Simulation summary

Within r2SCAN+SOC, Ta2NiS5 (tantalum nickel sulfide) (Cmcm) (remark: The undoped crystal's own electrons and holes change the coefficient by 10 μV/K or more up to 10²⁰ per cm³ at 300 K, up to 10²⁰ at 600 K and up to 10²¹ at 900 K, and the second set's often at heavier doping and lower temperature too. Those values, of which some even have their sign reversed, hang on the gap, and on giving electrons and holes the same relaxation time. r2SCAN usually makes a gap too narrow. HSE06 gives these bands a gap of 0.46 eV) is found to have an intrinsic Scc(300 K) of 149 μV K⁻¹, an intrinsic Scc(600 K) of 147 μV K⁻¹ and an intrinsic Scc(900 K) of 134 μV K⁻¹.
AuTe2I (Pmma) was studied in r2SCAN+SOC (remark: The undoped crystal's own electrons and holes change the coefficient by 10 μV/K or more up to 10²⁰ per cm³ at 300 K, up to 10²⁰ at 600 K and up to 10²⁰ at 900 K, and the second set's often at heavier doping and lower temperature too. Those values hang on the overlap, and on giving electrons and holes the same relaxation time. r2SCAN can close a real gap. HSE06 gives these bands no gap), where its undoped a-axis Seebeck coefficient at 300 K equals -45 μV K⁻¹, its undoped a-axis Seebeck coefficient at 600 K equals -66 μV K⁻¹, its undoped a-axis Seebeck coefficient at 900 K equals -49 μV K⁻¹, its b-axis Seebeck coefficient αb (undoped, T = 300 K) equals 27 μV K⁻¹, its b-axis Seebeck coefficient αb (undoped, T = 600 K) equals 46 μV K⁻¹ and its b-axis Seebeck coefficient αb (undoped, T = 900 K) equals 56 μV K⁻¹.